{"formula": "La3Au4Al2", "sg": "C2/m", "xc": "r2SCAN", "elastic modulus c11 [GPa]": 93.4, "elastic modulus c12 [GPa]": 72.8, "elastic modulus c13 [GPa]": 67.4, "elastic modulus c22 [GPa]": 143, "elastic modulus c23 [GPa]": 65.7, "elastic modulus c33 [GPa]": 107}
{"formula": "Zn4CuRh3", "sg": "I4/mmm", "xc": "r2SCAN", "elastic modulus c11 [GPa]": 303, "elastic modulus c12 [GPa]": 84.0, "elastic modulus c13 [GPa]": 151, "elastic modulus c33 [GPa]": 236, "elastic modulus c44 [GPa]": 103, "elastic modulus c66 [GPa]": 40.8}